At the r2SCAN+U level, CaVSi2O7 (space group C2) shows a Curie temperature of 11 K, a mean field temperature of 16 K, a Curie Weiss temperature of 16 K, a magnon bandwidth of 15 meV, a spin wave stiffness of 35 meV Å² and an exchange stiffness of 0.11 pJ/m.